Computed values

Compound	Space group	experiment	Functional	Result
orthorhombic HgSnSe	Cmme	-	r2SCAN+rVV10	energy above hull (E_hull) 43 meV per atom; cohesive energy per atom 2.58 eV atom⁻¹; DOS at EF 0.13 per eV per atom; unrenormalized Sommerfeld coefficient γ0 0.90 mJ/(mol K²); crystal density 8.30 g/cm³; DFT+SOC formation energy -0.266 eV atom⁻¹
monoclinic Ca2Zn2Al	C2/m	-	r2SCAN	energy above hull (E_hull) 24 meV per atom; cohesive energy per atom 2.44 eV atom⁻¹; DOS at EF 0.55 per eV per atom; unrenormalized Sommerfeld coefficient γ0 6.50 mJ/(mol K²); crystal density 3.38 g/cm³
TiNiB3	Cmcm	-	r2SCAN	energy above hull (E_hull) 46 meV per atom; cohesive energy per atom 6.30 eV atom⁻¹; DOS at EF 0.32 per eV per atom; unrenormalized Sommerfeld coefficient γ0 3.75 mJ/(mol K²); crystal density 5.55 g/cm³
tetragonal La12ZrIn3	P4/mmm	-	r2SCAN	energy above hull (E_hull) 52 meV per atom; cohesive energy per atom 4.00 eV atom⁻¹; DOS at EF 1.21 per eV per atom; unrenormalized Sommerfeld coefficient γ0 45.4 mJ/(mol K²); crystal density 6.65 g/cm³
monoclinic Y6AsP5	C2/m	-	r2SCAN	energy above hull (E_hull) 2 meV per atom; cohesive energy per atom 5.57 eV atom⁻¹; DOS at EF 0.07 per eV per atom; unrenormalized Sommerfeld coefficient γ0 2.2 mJ/(mol K²); crystal density 4.55 g/cm³
hexagonal La3IrSn3Ge2	P-62m	-	r2SCAN	energy above hull (E_hull) 98 meV per atom; cohesive energy per atom 4.82 eV atom⁻¹; DOS at EF 0.59 per eV per atom; unrenormalized Sommerfeld coefficient γ0 12.42 mJ/(mol K²); crystal density 8.13 g/cm³; DFT+SOC formation energy -0.763 eV atom⁻¹
orthorhombic Ca4Al5Ge6	Cmc21	-	r2SCAN	energy above hull (E_hull) 71 meV per atom; cohesive energy per atom 3.77 eV atom⁻¹; DOS at EF 0.20 per eV per atom; unrenormalized Sommerfeld coefficient γ0 6.9 mJ/(mol K²); crystal density 3.75 g/cm³
monoclinic Ir2Ga	C2/m	-	r2SCAN	energy above hull (E_hull) 47 meV per atom; cohesive energy per atom 5.94 eV atom⁻¹; DOS at EF 0.55 per eV per atom; unrenormalized Sommerfeld coefficient γ0 3.87 mJ/(mol K²); crystal density 17.68 g/cm³; DFT+SOC formation energy -0.233 eV atom⁻¹
tetragonal SrRh2SnSb	P4/nmm	-	r2SCAN	energy above hull (E_hull) 0.0 meV per atom; cohesive energy per atom 4.45 eV atom⁻¹; DOS at EF 0.72 per eV per atom; unrenormalized Sommerfeld coefficient γ0 8.45 mJ/(mol K²); crystal density 8.06 g/cm³; DFT+SOC formation energy -0.744 eV atom⁻¹
3R-AgNiO2	R-3m	-	r2SCAN	energy above hull (E_hull) 0.0 meV per atom; cohesive energy per atom 4.11 eV atom⁻¹; DOS at EF 0.41 per eV per atom; unrenormalized Sommerfeld coefficient γ0 3.84 mJ/(mol K²); crystal density 7.29 g/cm³
Sr2PdCu3Sb4	P-4m2	-	r2SCAN	energy above hull (E_hull) 36 meV per atom; cohesive energy per atom 3.52 eV atom⁻¹; DOS at EF 0.37 per eV per atom; unrenormalized Sommerfeld coefficient γ0 8.6 mJ/(mol K²); crystal density 7.02 g/cm³; DFT+SOC formation energy -0.566 eV atom⁻¹
rhombohedral Y2PdTe	R-3m	-	r2SCAN+rVV10	energy above hull (E_hull) 77 meV per atom; cohesive energy per atom 5.07 eV atom⁻¹; DOS at EF 0.65 per eV per atom; unrenormalized Sommerfeld coefficient γ0 6.08 mJ/(mol K²); crystal density 6.40 g/cm³; DFT+SOC formation energy -1.159 eV atom⁻¹
Fe2B	Fddd	Fe2B (I4/mcm): Sommerfeld coefficient 10.641 mJ/(mol K²), density 7.43 g/cm³	r2SCAN	energy above hull (E_hull) 6 meV per atom; cohesive energy per atom 5.41 eV atom⁻¹; DOS at EF 0.53 per eV per atom; unrenormalized Sommerfeld coefficient γ0 3.75 mJ/(mol K²); crystal density 7.39 g/cm³
Fe2MnGa	Immm	-	r2SCAN	energy above hull (E_hull) 78 meV per atom; cohesive energy per atom 3.91 eV atom⁻¹; DOS at EF 0.60 per eV per atom; unrenormalized Sommerfeld coefficient γ0 5.64 mJ/(mol K²); crystal density 7.66 g/cm³
Sr2Pd3AgGe4	P-4m2	-	r2SCAN	energy above hull (E_hull) 43 meV per atom; cohesive energy per atom 4.02 eV atom⁻¹; DOS at EF 0.46 per eV per atom; unrenormalized Sommerfeld coefficient γ0 10.8 mJ/(mol K²); crystal density 7.35 g/cm³
monoclinic BaCaNi	C2/m	-	r2SCAN+rVV10	energy above hull (E_hull) 88 meV per atom; cohesive energy per atom 3.09 eV atom⁻¹; DOS at EF 0.79 per eV per atom; unrenormalized Sommerfeld coefficient γ0 5.61 mJ/(mol K²); crystal density 3.77 g/cm³
Dy2Co3Si5	C2/c	-	r2SCAN	energy above hull (E_hull) 0.0 meV per atom; DOS at EF 0.32 per eV per atom; unrenormalized Sommerfeld coefficient γ0 7.5 mJ/(mol K²); crystal density 7.33 g/cm³; total magnetization excluding 4f moments 0.00 μB per formula unit
tetragonal La5Ir2Cu	I4/mcm	-	r2SCAN	energy above hull (E_hull) 63 meV per atom; cohesive energy per atom 5.22 eV atom⁻¹; DOS at EF 1.13 per eV per atom; unrenormalized Sommerfeld coefficient γ0 21.28 mJ/(mol K²); crystal density 8.52 g/cm³; DFT+SOC formation energy -0.490 eV atom⁻¹
tetragonal Sc3Ga2Ge3	I4cm	-	r2SCAN	energy above hull (E_hull) 35 meV per atom; cohesive energy per atom 4.33 eV atom⁻¹; DOS at EF 0.45 per eV per atom; unrenormalized Sommerfeld coefficient γ0 8.40 mJ/(mol K²); crystal density 5.61 g/cm³
YPt3Al2	P63/mmc	-	r2SCAN	energy above hull (E_hull) 0.0 meV per atom; cohesive energy per atom 5.98 eV atom⁻¹; DOS at EF 0.27 per eV per atom; unrenormalized Sommerfeld coefficient γ0 3.84 mJ/(mol K²); crystal density 11.79 g/cm³; DFT+SOC formation energy -1.231 eV atom⁻¹
tetragonal Ca2MgZn3Ge4	P-4m2	-	r2SCAN	energy above hull (E_hull) 28 meV per atom; cohesive energy per atom 2.99 eV atom⁻¹; DOS at EF 0.20 per eV per atom; unrenormalized Sommerfeld coefficient γ0 4.8 mJ/(mol K²); crystal density 4.95 g/cm³
hexagonal BaMg3Ag	P63/mmc	-	r2SCAN	energy above hull (E_hull) 105 meV per atom; cohesive energy per atom 2.07 eV atom⁻¹; DOS at EF 0.80 per eV per atom; unrenormalized Sommerfeld coefficient γ0 9.35 mJ/(mol K²); crystal density 3.73 g/cm³
La2PdSi3	Imm2	-	r2SCAN	energy above hull (E_hull) 46 meV per atom; cohesive energy per atom 5.27 eV atom⁻¹; DOS at EF 0.38 per eV per atom; unrenormalized Sommerfeld coefficient γ0 5.40 mJ/(mol K²); crystal density 5.92 g/cm³
orthorhombic Nb2VGe6	C222	-	r2SCAN	energy above hull (E_hull) 43 meV per atom; cohesive energy per atom 4.79 eV atom⁻¹; DOS at EF 0.37 per eV per atom; unrenormalized Sommerfeld coefficient γ0 7.83 mJ/(mol K²); crystal density 7.92 g/cm³